Simulation summary

Compound	Symmetry	Theory	Total spin moment per formula unit [μB]
B5H9	I4mm	r2SCAN+rVV10	0.00
Ag2CuAsS4	C2	HSE06	0.00